Calculated properties

compound & symmetry & theory & result & measured \\
\hline
Cm(NO$_{3}$)(OH)$_{2}$ & P2$_{1}$ & r2SCAN+rVV10 & E_above_hull 0.0 meV per atom; atomization energy per atom 4.69 eV/atom; theoretical density 6.28 g/cm³; total magnetic moment 0.00 μB per formula unit; formation energy per atom including spin-orbit coupling -1.589 eV/atom & - \\
Sr$_{2}$LaIr & P3m1 & DFT (r2SCAN) & E_above_hull 51 meV per atom; atomization energy per atom 4.01 eV/atom; theoretical density 5.12 g/cm³; formation energy per atom including spin-orbit coupling -0.319 eV/atom & - \\
ordered Rb$_{0.5}$K$_{0.25}$Li$_{0.25}$Br & Imma & r2SCAN+rVV10 & E_above_hull 67 meV per atom; atomization energy per atom 3.12 eV/atom; theoretical density 3.31 g/cm³ & - \\
Rb$_{3}$CdBr$_{5}$ & I4/mcm & r2SCAN+rVV10 & E_above_hull 28 meV per atom; atomization energy per atom 2.92 eV/atom; theoretical density 4.05 g/cm³ & - \\
RbBrCl$_{3}$ & P1 & r2SCAN+rVV10 & E_above_hull 14 meV per atom; atomization energy per atom 2.30 eV/atom; theoretical density 2.88 g/cm³ & - \\
CaSb$_{10}$O$_{10}$S$_{6}$ & C2/c & DFT (r2SCAN) & E_above_hull 0.0 meV per atom; atomization energy per atom 3.90 eV/atom; theoretical density 4.77 g/cm³; formation energy per atom including spin-orbit coupling -1.163 eV/atom & density 4.99 g/cm³ (sarabauite, calculated from X-ray cell) \\
CuFe(PO4)2 & P21/m & r2SCAN+U & E_above_hull 56 meV per atom; theoretical density 3.56 g/cm³ & - \\
PdGeO$_{4}$ & C2/m & r2SCAN+rVV10 & E_above_hull 95 meV per atom; atomization energy per atom 4.43 eV/atom; theoretical density 6.10 g/cm³ & - \\
Tl$_{2}$SrGeO$_{4}$ & Pmn2$_{1}$ & r2SCAN+rVV10 & E_above_hull 67 meV per atom; atomization energy per atom 4.56 eV/atom; theoretical density 6.62 g/cm³; formation energy per atom including spin-orbit coupling -1.766 eV/atom & - \\
KCrSe$_{2}$ & R3m & DFT (r2SCAN) & E_above_hull 7 meV per atom; atomization energy per atom 3.47 eV/atom; theoretical density 4.38 g/cm³ & - \\
Rb$_{2}$KTlBr$_{6}$ & P2$_{1}$/c & r2SCAN+rVV10 & E_above_hull 14 meV per atom; atomization energy per atom 2.83 eV/atom; theoretical density 4.13 g/cm³; formation energy per atom including spin-orbit coupling -1.439 eV/atom & - \\
Na$_{2}$HgMnCl$_{6}$ & P2$_{1}$/c & r2SCAN+U & E_above_hull 32 meV per atom; theoretical density 3.69 g/cm³; formation energy per atom including spin-orbit coupling -1.529 eV/atom & - \\
RbK3ZnSb2 & P63/mmc & r2SCAN+rVV10 & E_above_hull 1 meV per atom; atomization energy per atom 2.11 eV/atom; theoretical density 3.10 g/cm³; formation energy per atom including spin-orbit coupling -0.554 eV/atom & - \\
TlInPuCl$_{6}$ & Pc & r2SCAN+U & E_above_hull 155 meV per atom; theoretical density 4.81 g/cm³ & - \\
C$_{6}$H$_{4}$O$_{4}$N$_{2}$·2H$_{2}$O & P-1 & r2SCAN+rVV10 & E_above_hull 164 meV per atom; atomization energy per atom 4.82 eV/atom; theoretical density 1.82 g/cm³ & - \\
BiCdInS$_{4}$ & Imma & r2SCAN+rVV10 & E_above_hull 39 meV per atom; atomization energy per atom 3.34 eV/atom; theoretical density 5.40 g/cm³; formation energy per atom including spin-orbit coupling -0.594 eV/atom & - \\